First-principles data

WSi2N4/HfNI bilayer
functional: HSE06 with r2SCAN's spin-orbit shift
computed energy gap of HfNI: 1.37 eV
computed energy gap of WSi2N4: 2.73 eV

HfSeS on BiTeCl
functional: HSE06 with r2SCAN's spin-orbit shift
computed energy gap of BiTeCl: 1.54 eV
computed energy gap of HfSeS: 1.41 eV

CF/HfNCl bilayer
functional: HSE06 with r2SCAN's spin-orbit shift
computed energy gap of HfNCl: 3.37 eV
computed energy gap of CF: 4.91 eV

antimonene/SnS2 bilayer
functional: HSE06 with r2SCAN's spin-orbit shift
remark: unreliable, as it has next to no gap
computed energy gap of SnS2: 2.46 eV
computed energy gap of antimonene: 1.47 eV